Simulation summary

[r2SCAN] intermetallic Sc4Cu2ZnAl [R-3m, no. 166]: energy above the convex hull = 25 meV per atom, cohesive energy of the solid = 3.96 eV per atom, total DOS at the Fermi energy = 0.70 per eV per atom, bare Sommerfeld coefficient = 13.20 mJ/(mol K²), density = 4.59 g cm⁻³
[r2SCAN] intermetallic Ti3Ru4In [R-3m, no. 166]: energy above the convex hull = 9 meV per atom, cohesive energy of the solid = 5.86 eV per atom, total DOS at the Fermi energy = 0.61 per eV per atom, bare Sommerfeld coefficient = 11.52 mJ/(mol K²), density = 9.24 g cm⁻³
[r²SCAN+rVV10] LiCa2PaTe4 (lithium calcium protactinium telluride) [P2/m, no. 10]: energy above the convex hull = 56 meV per atom, cohesive energy of the solid = 4.30 eV per atom, total DOS at the Fermi energy = 0.22 per eV per atom, bare Sommerfeld coefficient = 4.16 mJ/(mol K²), density = 5.59 g cm⁻³, formation energy with SOC = -1.424 eV per atom
[r2SCAN] LaY2MgO (lanthanum yttrium magnesium oxide) [P4/mmm, no. 123]: energy above the convex hull = 61 meV per atom, cohesive energy of the solid = 4.62 eV per atom, total DOS at the Fermi energy = 0.69 per eV per atom, bare Sommerfeld coefficient = 8.10 mJ/(mol K²), density = 4.93 g cm⁻³
[a learned potential, quasi-harmonic to first order, at constant pressure, without any electrons' part, on a structure that the potential relaxed and DFT didn't] TaMo2C3 (tantalum molybdenum carbide) [P63/mmc, no. 194]: molar heat capacity C_p at 300 K using a machine-learning force field = 107.4 J/(mol K)
[r²SCAN with the coupling to phonons] intermetallic LaIn3 [Pm-3m, no. 221], spin-orbit: if heavy: electronic heat capacity coefficient calculated with r2SCAN, after any correction for spin-orbit interaction = 8.66 mJ/(mol K²); vs measured: Sommerfeld coefficient = 6.28 mJ/(mol K²) (AuCu3 type)
[self-consistent phonons (a learned potential corrected by r²SCAN, on DFT's structure as the potential relaxed it when warm)] intermetallic Mg36Ir17Ag [P4/mmm, no. 123], temperature: 300: vibrational entropy at 300 K from SCPH with an r2SCAN-corrected machine-learning potential = 1593 J/(mol K), anharmonicity measure σ^A at 300 K without zero-point motion (SCPH, r2SCAN-corrected potential) = 0.19
[PBEsol+DMFT] intermetallic TaRhAuZn [I-4m2, no. 119]: electronic specific-heat coefficient γ = 11.060 mJ/(mol K²)